First-principles data

CsKIn2Pb2 [P4mm, No. 99] by SCAN+rVV10 => cell volume V 220.9 Å³, number of formula units Z 1
MnCl2 [C2/m, No. 12] by r2SCAN+rVV10 => unit cell volume 135.0 Å³, number of formula units Z 2, volume per atom 22.50 Å³
Pd3Be2 [I4/mmm, No. 139] by r2SCAN meta-GGA => volume of the unit cell (10 atoms) 118.7 Å³
diamond-cubic Ge by DFT (PBE) => unit cell volume 198.2 Å³, number of atoms in the cell 8
SrTaO2N [Ima2, No. 46] by HSE06 hybrid DFT => unit cell volume (Z = 4) 260.6 Å³
AgBiSF2 [Cmcm, No. 63] by DFT (PBEsol) => unit-cell volume (Z = 4) 387.4 Å³
Hf2B2C [R-3m, No. 166] by r2SCAN meta-GGA => conventional cell volume (hexagonal axes) 164.2 Å³, number of formula units Z 3
CsIBr4 [C2/c] by r2SCAN+rVV10 => cell volume V (Z = 4) 899.3 Å³, volume per atom 37.47 Å³